Computed values

BaPdF<sub>5</sub> (Immm, No. 71) by DFT (r2SCAN) => maximum first-shell bond length around barium 2.600 Å